Mg$_{2}$Cd$_{2}$Zn$_{3}$S$_{7}$ (space group R3m) by GGA-PBE => cell volume V (hexagonal axes) 951.8 Å³, number of atoms in the cell 42